Calculated properties

With r²SCAN+rVV10 with HSE06 band edges, we obtain for a nitrogen-for-tellurium substitution (NTe) in ordered Hg0.25Zn0.75Te (space group Pmn21) (site 4b at 0.24 0.66 0.36, in the growth that favours it most) a charge-state +1 formation energy (EF at the VB maximum) of 3.94 eV, a charge-state 0 formation energy (EF at the VB maximum) of 3.48 eV and a charge-state -1 formation energy (EF at the VB maximum) of 3.52 eV. Calculations on an antimony-for-silicon substitution (SbSi) in orthorhombic BaSi2 (site 4c at 0.41 0.25 0.59, in the growth that favours it most) with r²SCAN with HSE06 band edges yield a charge-state +1 formation energy (EF at the VB maximum) of 0.34 eV. With r²SCAN with HSE06 band edges, we obtain for a sulfur-for-oxygen substitution (SO) in ordered Hf0.5Zr0.5O2 (space group P21) (site 2a at 0.43 0.14 0.37, in the growth that favours it most) (remark: further charges may be stable) a charge-state +4 formation energy (EF at the VB maximum) of -4.07 eV, a charge-state +3 formation energy (EF at the VB maximum) of -2.10 eV, a charge-state +2 formation energy (EF at the VB maximum) of -1.42 eV, a charge-state +1 formation energy (EF at the VB maximum) of 0.73 eV and a charge-state 0 formation energy (EF at the VB maximum) of 2.25 eV. Calculations on a palladium interstitial (Pd_i) in rock-salt MgO (in the growth that favours it most) with r²SCAN with HSE06 band edges yield a charge-state +4 formation energy (EF at the VB maximum) of 4.89 eV, a charge-state +3 formation energy (EF at the VB maximum) of 3.95 eV, a charge-state +2 formation energy (EF at the VB maximum) of 4.44 eV, a charge-state +1 formation energy (EF at the VB maximum) of 6.61 eV, a charge-state 0 formation energy (EF at the VB maximum) of 9.73 eV and a charge-state -1 formation energy (EF at the VB maximum) of 16.85 eV. Calculations on Al on Si's site in Cu8SiSe6 (space group Pmn21) (in the growth that favours it most) with r²SCAN with HSE06 band edges (remark: By its imaginary polar vibration the perfect crystal would distort at 0 K, and these numbers are for the undistorted form) yield a charge-state 0 formation energy (EF at the VB maximum) of 0.87 eV and a charge-state -1 formation energy (EF at the VB maximum) of 0.90 eV. With r²SCAN+rVV10 with HSE06 band edges, we obtain for a bismuth-site vacancy (VBi) in BiSb3Te6 (space group Cm) (in the growth that favours it most) a charge-state +1 formation energy (EF at the VB maximum) of 1.25 eV, a charge-state 0 formation energy (EF at the VB maximum) of 0.98 eV, a charge-state -1 formation energy (EF at the VB maximum) of 0.98 eV, a charge-state -2 formation energy (EF at the VB maximum) of 0.99 eV and a charge-state -3 formation energy (EF at the VB maximum) of 1.00 eV. With r²SCAN+rVV10 with HSE06 band edges, we obtain for a gallium-site vacancy (VGa) in CuAu-I-type GaSb0.5As0.5 (in the growth that favours it most) (remark: further charges may be stable) a charge-state +1 formation energy (EF at the VB maximum) of 1.98 eV, a charge-state -1 formation energy (EF at the VB maximum) of 2.05 eV, a charge-state -2 formation energy (EF at the VB maximum) of 2.53 eV and a charge-state -3 formation energy (EF at the VB maximum) of 3.40 eV. With r²SCAN with HSE06 band edges, we obtain for a gallium self-interstitial (Ga_i) in ordered Ga1.5Al0.5O3 (space group R-3) (in the growth that favours it most) (remark: further charges may be stable) a charge-state +1 formation energy (EF at the VB maximum) of 2.72 eV.